Calculated properties

La$_{2}$Zr$_{2}$O$_{7}$ (110) on Pd (110); r2SCAN+rVV10 (remark: this method missed its lab check); out-of-plane static dielectric constant of the film: 28.0
P63mc BeO(10-10) on Fm-3m Pt(100); r2SCAN+rVV10 (remark: this method missed its lab check); out-of-plane static dielectric constant of the film: 6.70
I-42m Zr3GeO8(101) on P63/mmc Ti(0001); r2SCAN+rVV10 (remark: this method missed its lab check); out-of-plane static dielectric constant of the film: 26.6
MgF$_{2}$ (100) on body-centered cubic W (110); r2SCAN+rVV10 (remark: this method missed its lab check); out-of-plane static dielectric constant of the film: 5.37
a-Si$_{3}$N$_{4}$ on Si (111), slab 3 of 3; r2SCAN+rVV10 (remark: not checked against measurements); out-of-plane static dielectric constant of the film: 7.87
LaOF (001) on HfN (100); r2SCAN+rVV10 (remark: this method missed its lab check); out-of-plane static dielectric constant of the film: 10.7